Simulation summary

| crystal | space group | system | method | remark | result | measured |
|---|---|---|---|---|---|---|
| AgBi3O2(PO4)2 | No. 1 | - | r2SCAN shifted to the HSE06 gap | - | refractive index (589 nm, 33° from c) 2.03; refractive index n at 43° from [100] (λ = 589 nm) 2.07; n (λ = 589 nm, E at 35° to b) 2.11 | - |
| BaHg2TcF8 | No. 2 | - | r2SCAN shifted to the HSE06 gap | - | n (λ = 589 nm, E at 31° to b) 1.60; refractive index n at 37° from [100] (λ = 589 nm) 1.62; refractive index (589 nm, 36° from c) 1.81 | - |
| KV2IO8 | C2/m | - | r2SCAN shifted to the HSE06 gap | - | refractive index n at 39° from [100] (λ = 589 nm) 2.21; refractive index (589 nm, 36° from c) 2.33; RI at 589 nm (along b) 2.42 | - |
| SrLaAsTe | No. 160 | - | r2SCAN+rVV10 shifted to the HSE06 gap | - | ordinary-ray index of refraction at a wavelength of 589 nm 3.57; index of refraction along c at a wavelength of 589 nm 3.55 | - |
| Cs3TlCe2S6 | No. 12 | - | r2SCAN+rVV10 shifted to the HSE06 gap | - | refractive index (589 nm, 29° from c) 2.35; RI at 589 nm (along b) 2.69; refractive index n at 46° from [100] (λ = 589 nm) 2.85 | - |
| Cs5AsS4Cl2 | No. 38 | - | r2SCAN+rVV10 shifted to the HSE06 gap | - | RI at 589 nm (along a) 1.83; RI at 589 nm (along b) 1.82; index of refraction along c at a wavelength of 589 nm 1.82 | - |
| Li2HgInF8 | No. 119 | - | r2SCAN shifted to the HSE06 gap | - | ordinary-ray index of refraction at a wavelength of 589 nm 2.72; index of refraction along c at a wavelength of 589 nm 1.55 | - |
| TiOS | P21/m | - | r2SCAN+rVV10 shifted to the HSE06 gap | - | index of refraction along c at a wavelength of 589 nm 2.59; refractive index at 589 nm normal to the bc plane 2.86; RI at 589 nm (along b) 3.41 | - |
| Fr2TeCl4 | No. 139 | - | r2SCAN+rVV10 shifted to the HSE06 gap | - | ordinary-ray index of refraction at a wavelength of 589 nm 1.98; index of refraction along c at a wavelength of 589 nm 1.66 | - |
| CsCrSnCl6 | No. 149 | - | r2SCAN+U+rVV10 shifted to the HSE06 gap | - | ordinary-ray index of refraction at a wavelength of 589 nm 1.89; index of refraction along c at a wavelength of 589 nm 1.81 | - |
| LiLuCu2F8 | No. 97 | - | r2SCAN shifted to the HSE06 gap | - | ordinary-ray index of refraction at a wavelength of 589 nm 1.51; index of refraction along c at a wavelength of 589 nm 1.55 | - |
| In2UMoO8 | Cmmm | - | r2SCAN+U shifted to the HSE06 gap | - | RI at 589 nm (along a) 2.41; RI at 589 nm (along b) 2.08; index of refraction along c at a wavelength of 589 nm 2.47 | - |
| Cs3TlNp2Se6 | No. 12 | - | r2SCAN+rVV10 shifted to the HSE06 gap | - | refractive index (589 nm, 33° from c) 2.42; RI at 589 nm (along b) 2.46; refractive index n at 51° from [100] (λ = 589 nm) 2.64 | - |
| GaSb | P42/mnm | - | r2SCAN+rVV10 shifted to the HSE06 gap | - | ordinary-ray index of refraction at a wavelength of 589 nm 4.30; index of refraction along c at a wavelength of 589 nm 4.03 | GaSb (F-43m): refractive index 3.7 (single crystal, at 4300 nm); GaSb (zincblende, F-43m): refractive index 3.74 |
| NaSrCuS2 | No. 13 | - | r2SCAN shifted to the HSE06 gap | - | index of refraction along c at a wavelength of 589 nm 2.08; RI at 589 nm (along b) 2.18; refractive index at 589 nm normal to the bc plane 2.22 | - |
| RbBe2ScCl8 | No. 148 | - | r2SCAN+rVV10 shifted to the HSE06 gap | - | ordinary-ray index of refraction at a wavelength of 589 nm 1.79; index of refraction along c at a wavelength of 589 nm 1.80 | - |
| silver antimonate | No. 12 | - | r2SCAN shifted to the HSE06 gap | - | refractive index n at 44° from [100] (λ = 589 nm) 2.05; RI at 589 nm (along b) 2.06; refractive index (589 nm, 20° from c) 2.08 | - |
| NaMgSb | No. 129 | - | r2SCAN+rVV10 shifted to the HSE06 gap | - | ordinary-ray index of refraction at a wavelength of 589 nm 3.49; index of refraction along c at a wavelength of 589 nm 3.32 | - |
| NaYAs2O7 | No. 5 | - | r2SCAN shifted to the HSE06 gap | - | refractive index n at 21° from [100] (λ = 589 nm) 1.69; refractive index (589 nm, 33° from c) 1.70; RI at 589 nm (along b) 1.71 | - |
| TlIrTeO6 | No. 74 | - | r2SCAN shifted to the HSE06 gap | - | RI at 589 nm (along a) 3.80; RI at 589 nm (along b) 2.40; index of refraction along c at a wavelength of 589 nm 2.37 | - |
| C7H12O10PbS | No. 2 | - | r2SCAN+rVV10 shifted to the HSE06 gap | - | refractive index n at 32° from [100] (λ = 589 nm) 1.61; n (λ = 589 nm, E at 51° to b) 1.84; refractive index (589 nm, 37° from c) 1.95 | - |
| Sr2BiIn3O8 | No. 160 | - | r2SCAN shifted to the HSE06 gap | - | ordinary-ray index of refraction at a wavelength of 589 nm 2.09; index of refraction along c at a wavelength of 589 nm 2.06 | - |
| K2TlYO4 | No. 10 | - | r2SCAN shifted to the HSE06 gap | - | refractive index (589 nm, nearly ⊥ ab plane) 1.96; RI at 589 nm (along b) 2.10; refractive index n at 3° from [100] (λ = 589 nm) 2.10 | - |
| C12H10N4O2 | No. 15 | - | r2SCAN+rVV10 shifted to the HSE06 gap | - | refractive index (589 nm, 24° from c) 1.64; RI at 589 nm (along b) 1.82; refractive index n at 30° from [100] (λ = 589 nm) 2.00 | - |
| Cu5ScS4 | No. 71 | - | r2SCAN shifted to the HSE06 gap | - | RI at 589 nm (along a) 3.28; RI at 589 nm (along b) 3.70; index of refraction along c at a wavelength of 589 nm 3.53 | - |
| β-MoO3 | P21/c | - | r2SCAN shifted to the HSE06 gap | - | RI at 589 nm (along b) 2.29; refractive index n at 12° from [100] (λ = 589 nm) 2.52; refractive index (589 nm, 10° from c) 2.57 | MoO3 (Pnma): refractive index 2.3 |
| C8H8N2O3 | P-1 | - | r2SCAN+rVV10 shifted to the HSE06 gap | - | refractive index n at 45° from [100] (λ = 589 nm) 1.48; refractive index (589 nm, 16° from c) 1.93; n (λ = 589 nm, E at 40° to b) 2.12 | - |
| Nb5V5Pd2 | No. 47 | 1/1 SL | DFT-PBEsol | doubtful: two programs disagree under PBEsol | index of refraction n for 589 nm light 2.812; extinction coefficient k at 589 nm 3.890 | - |
| MgTaF6 | No. 2 | - | r2SCAN shifted to the HSE06 gap | - | n (λ = 589 nm, E at 25° to b) 1.49; refractive index (589 nm, nearly ⊥ ab plane) 1.49; refractive index n at 5° from [100] (λ = 589 nm) 1.50 | - |
| SrMg3SiN4 | I41/a | - | r2SCAN shifted to the HSE06 gap | - | ordinary-ray index of refraction at a wavelength of 589 nm 2.19; index of refraction along c at a wavelength of 589 nm 2.12 | - |
| C17H12N2O4 | No. 2 | - | r2SCAN+rVV10 shifted to the HSE06 gap | - | n (λ = 589 nm, E at 32° to b) 1.56; refractive index n at 50° from [100] (λ = 589 nm) 1.98; refractive index (589 nm, 40° from c) 2.14 | - |
| Bi2Sn2O7 | Cc | - | r2SCAN shifted to the HSE06 gap+SOC | - | RI at 589 nm (along a) 2.30; RI at 589 nm (along b) 2.32; refractive index along c* at a wavelength of 589 nm 2.34 | - |